DFT results

Sr$_{8}$Ga$_{2}$Sn (No. 12) | r2SCAN meta-GGA | bulk modulus K 20 GPa